First-principles data

Pd15AlSn4 intermetallic (space group P4/mmm, #123) by DFT-r2SCAN → reflectance (450 nm) 63 %, reflectance (550 nm) 68 %, reflectance (633 nm) 66 %, reflectance (650 nm) 66 %
copper molybdenum sulfide (Cu3MoS4) (space group P-43m, #215) by DFT-r2SCAN → reflectance (450 nm) 38 %, reflectance (550 nm) 30 %, reflectance (633 nm) 25 %, reflectance (650 nm) 28 %